DFT results

## NiCuAl (Imma), at 1.5 GPa
EAM (force field) results
volume: 13.6 Å³/atom

## Na2Ni2TeO6 (C2/m, monoclinic)
r²SCAN+U results
nearest neighbours (Te–O): 1.94 Å
nearest neighbours (Ni–O): 2.07 Å
nearest neighbours (Na–O): 2.37 Å